| Compound | Symmetry | Method | Result |
|---|---|---|---|
| monoclinic Al₄Ga₂O₉ | No. 15 | r2SCAN | unit cell volume (Z = 4) 533.4 Å³ |
| monoclinic Zn₂Sr₅ | No. 15 | r2SCAN | cell volume V 1173 Å³; number of atoms in the cell 28 |
| hcp La | - | r2SCAN | unit cell volume (2 atoms) 75.84 Å³; volume per atom 37.92 Å³ |
| cubic GaGeBi₂ | No. 225 | rMS-RPBEl | unit cell volume (16 atoms) 394.6 Å³; volume per atom 24.66 Å³ |